First-principles data

Formula	Theory	Remark	Result
Ag<sub>2</sub>ZnSnS<sub>4</sub> (001)/SiS<sub>2</sub> (010) interface	r2SCAN+rVV10	-	work of separation 0.325 J m⁻²; minimum interfacial distance 2.97 Å; interface dipole potential step ΔV 0.625 eV
BaMoO<sub>3</sub> (100)/ZrRh<sub>3</sub> (100) interface	r2SCAN+rVV10	-	work of separation 3.44 J m⁻²; minimum interfacial distance 2.05 Å; contact potential V<sub>c</sub> -1.49 eV
CuTe (001)/Bi<sub>2</sub>O<sub>2</sub>Se (101) interface	r2SCAN+rVV10	this method failed a lab check: work of separation	work of separation 0.32 J m⁻²
F-43m ScPdSb(100) on P4/nmm PrOI(001)	r2SCAN+rVV10	-	work of separation 0.340 J m⁻²; minimum interfacial distance 3.03 Å; interface dipole potential step ΔV 0.656 eV
R-3c Al2O3(01-12) on Pna21 MgSiN2(010)	r2SCAN+rVV10	-	work of separation 3.54 J m⁻²; minimum interfacial distance 1.71 Å; interface dipole potential step ΔV -0.0846 eV
Ge<sub>2</sub>Sb<sub>2</sub>Te<sub>5</sub> (0001)/SiC (110) [F-43m] interface	r2SCAN+rVV10	-	work of separation 0.91 J m⁻²; minimum interfacial distance 2.19 Å; interface dipole potential step ΔV -0.56 eV
monoclinic MoO<sub>2</sub> (010)/YSe (100) interface	r2SCAN+rVV10	-	work of separation 2.02 J m⁻²; minimum interfacial distance 2.04 Å; contact potential V<sub>c</sub> 3.38 eV
Cmcm V2B3(010) on I41/amd Zr9S2(001)	r2SCAN+rVV10	-	work of separation 4.87 J m⁻²; minimum interfacial distance 2.49 Å; contact potential V<sub>c</sub> 0.27 eV
Fe<sub>2</sub>B (101)/ThSe (100) interface	r2SCAN+rVV10	-	work of separation 2.07 J m⁻²; minimum interfacial distance 2.43 Å; contact potential V<sub>c</sub> 1.56 eV
tetragonal ZrO<sub>2</sub> (001)/BaSnO<sub>3</sub> (100) interface	r2SCAN+rVV10	-	work of separation 1.65 J m⁻²; minimum interfacial distance 1.99 Å; interface dipole potential step ΔV 0.819 eV
V<sub>3</sub>Sb (110)/cubic PbTiO<sub>3</sub> (110) interface	r2SCAN+rVV10	this method failed a lab check: work of separation	work of separation 3.50 J m⁻²
Pd (001)/Si<sub>3</sub>N<sub>4</sub> (10−10) (β-silicon nitride structure) interface	r2SCAN+rVV10	this method failed its lab check	work of separation 2.58 J m⁻²; metal–substrate work of adhesion W<sub>a</sub> (not exceeding 2σ_metal) 2.58 J m⁻²; wetting angle 77 deg
LaZn (110)/LaCd (110) interface	r2SCAN+rVV10	-	work of separation 1.92 J m⁻²; minimum interfacial distance 3.18 Å; contact potential V<sub>c</sub> -0.175 eV
BaSe<sub>3</sub> (100)/InN (0001)A interface	r2SCAN+rVV10	-	work of separation 1.35 J m⁻²; minimum interfacial distance 1.74 Å; interface dipole potential step ΔV 0.40 eV
RhSi (110)/KNbO<sub>3</sub> (010) interface	r2SCAN+rVV10	this method failed a lab check: work of separation	work of separation 1.17 J m⁻²
Ta (110)/PdCoO<sub>2</sub> (01−12) (delafossite structure) interface	r2SCAN+rVV10	this method failed its lab check	work of separation 3.99 J m⁻²; metal–substrate work of adhesion W<sub>a</sub> (not exceeding 2σ_metal) 3.99 J m⁻²; wetting angle 67 deg
Rh(111) on MoB(110) (α-MoB structure)	r2SCAN+rVV10	this method failed its lab check	work of separation 4.64 J m⁻²; metal–substrate work of adhesion W<sub>a</sub> (not exceeding 2σ_metal) 4.64 J m⁻²; wetting angle 42 deg
Nb (110)/Pd<sub>2</sub>Si (10−11) (Fe2P structure) interface	r2SCAN+rVV10	this method failed its lab check	work of separation 3.48 J m⁻²; metal–substrate work of adhesion W<sub>a</sub> (not exceeding 2σ_metal) 3.48 J m⁻²; wetting angle 66 deg
PbClF (001)/Ge (110) interface, coincidence cell 2	r2SCAN+rVV10	-	work of separation 0.302 J m⁻²; minimum interfacial distance 2.45 Å; interface dipole potential step ΔV 0.0188 eV
P-3m1 CaMg2As2(0001) on P-3m1 CaCd2As2(0001), fit 2	r2SCAN+rVV10	-	work of separation 1.51 J m⁻²; minimum interfacial distance 2.75 Å; interface dipole potential step ΔV -0.771 eV
R-3m Sb2Te2Se(0001) on C2/m As2Te3(001)	r2SCAN+rVV10	-	work of separation 0.30 J m⁻²; minimum interfacial distance 3.40 Å; interface dipole potential step ΔV -0.18 eV
Pmmn Cu3Sn(100) on Fm-3m ThN(111)	r2SCAN+rVV10	-	work of separation 2.71 J m⁻²; minimum interfacial distance 2.91 Å; contact potential V<sub>c</sub> 1.01 eV
MoSi<sub>2</sub> (001)/rhombohedral GeTe (11-20) interface	r2SCAN+rVV10	this method failed a lab check: work of separation	work of separation 1.38 J m⁻²
C2/m In2Si2O7(110) on F-43m AlP(110)	r2SCAN+rVV10	-	work of separation 1.45 J m⁻²; minimum interfacial distance 1.66 Å; interface dipole potential step ΔV -0.71 eV
tetragonal MoO<sub>2</sub> (101)/HoNiSb (110) interface	r2SCAN+rVV10	this method failed a lab check: work of separation	work of separation 1.91 J m⁻²
Fm-3m RbF(100) on Fd-3m Si(110), fit 3	r2SCAN+rVV10	-	work of separation 0.228 J m⁻²; minimum interfacial distance 1.77 Å; interface dipole potential step ΔV -2.76 eV
Zn(0001) on Si2N2O(010) (sinoite structure)	r2SCAN+rVV10	this method failed its lab check	work of separation 1.06 J m⁻²; metal–substrate work of adhesion W<sub>a</sub> (not exceeding 2σ_metal) 1.06 J m⁻²; wetting angle 33 deg
Fm-3m NiSi2(111) on C2/c NdNbO4(22-1)	r2SCAN+rVV10	this method failed a lab check: work of separation	work of separation 1.22 J m⁻²
Pnma NiSi(001) on I41/a ZrGeO4(001)	r2SCAN+rVV10	this method failed a lab check: work of separation	work of separation 1.55 J m⁻²
AlWO<sub>4</sub> (20-1)/hexagonal MoS<sub>2</sub> (0001) interface	r2SCAN+rVV10	-	work of separation 0.32 J m⁻²; minimum interfacial distance 2.94 Å; interface dipole potential step ΔV 0.46 eV
Er (0001)/AlN (0001)A interface	r2SCAN+rVV10	this method failed a lab check: work of separation	work of separation 3.56 J m⁻²
OsP<sub>2</sub> (010)/MoSe<sub>2</sub> (0001) interface	r2SCAN+rVV10	-	work of separation 0.418 J m⁻²; minimum interfacial distance 3.22 Å; interface dipole potential step ΔV 0.124 eV